Computed values

Crystal  Space group  Theory  Result
CsI2O6Rb  Pm, monoclinic  optB86b-vdW  volume of the conventional unit cell 189.3 Å³; number of formula units Z 1; volume per atom 18.93 Å³
AsGa4P3  R-3m, rhombohedral  SevenNet-0 (machine-learned potential)  conventional cell volume (hexagonal axes) 417.2 Å³; number of formula units Z 3
AlInO3  R32, rhombohedral  SevenNet-l3i5+D3(BJ) (machine-learned potential)  unit cell volume (hexagonal axes, 30 atoms) 321.3 Å³
La3Na4O24SrTa2V6  R32, rhombohedral  DFT-r2SCAN  cell volume V (hexagonal axes, 120 atoms) 1375 Å³
LaHfGe  P4/nmm  optB86b-vdW  unit-cell volume 148.5 Å³; number of atoms in the cell 6
GaInPSb  P3m1, trigonal  MACE-MPA-0 (machine-learned potential)  cell volume (4 atoms) 112.6 Å³
AsB2In3Sb4  R3m, rhombohedral  DFT-r2SCAN  unit cell volume (hexagonal axes, Z = 3) 804.6 Å³
BN6Sc2Y3  Cm, monoclinic  DFT-PBEsol  unit cell volume 304.8 Å³; number of atoms in the cell 24